Simulation summary

When TeSeO₄ (C222₁) is calculated with SevenNet-l3i5+D3(BJ) (machine-learned potential) (remark: doubtful: the cell and its end members may not have kept one structure), the energy of mixing from TeO2 and SeO2 in the P41212 structure is 19.09 meV/atom.